Computed values

Formula & Symmetry & System & Functional & Remark & Result \\
\hline
monoclinic HfO2 & P21/c & Al on Hf's site next to In on Hf's site & HSE06 & the host may rearrange around Al_Hf–In_Hf(0) & metastable transition level ε(0/-) measured from the VBM 1.89 eV; metastable transition level ε(0/-) measured down from the CBM 3.80 eV \\
rutile titania & - & defect pair of a Mg-on-Ti substitution and the O vacancy & HSE06 & sensitive to the host's soft mode; the host may rearrange around Mg_Ti–v_O(+2) & metastable transition level ε(2+/+) measured from the VBM 0.88 eV; metastable transition level ε(2+/+) measured down from the CBM 2.50 eV \\
tetragonal germanium oxide & - & defect pair of a Si-on-Ge substitution and the Ge vacancy & r2SCAN & Si_Ge–v_Ge can rearrange into a lower defect & metastable transition level ε(-/2-) measured from the VBM 0.54 eV \\
w-aluminum nitride & - & defect pair of an O-on-N substitution and a H interstitial & HSE06 & - & metastable transition level ε(2+/+) measured from the VBM 3.39 eV; metastable transition level ε(2+/+) measured down from the CBM 2.21 eV; metastable transition level ε(+/0) measured from the VBM 1.48 eV; metastable transition level ε(+/0) measured down from the CBM 4.11 eV \\